- La2Pd2Si (C2/c, monoclinic): r2SCAN principal EFG component Vzz at the La site 8.57 ×10²¹ V/m², asymmetry parameter η of the La EFG tensor 0.61, magnitude of CQ(La) 42.7 MHz, highest nuclear quadrupole resonance frequency of lanthanum 8.78 MHz, principal EFG component Vzz at the Pd site 22.2 ×10²¹ V/m², asymmetry parameter η of the Pd EFG tensor 0.09
- Bi3GaO6 (Cmc2_1, orthorhombic): r2SCAN na 2.411, refractive index for light polarized along the b axis 2.336, index of refraction for c-polarized light 2.364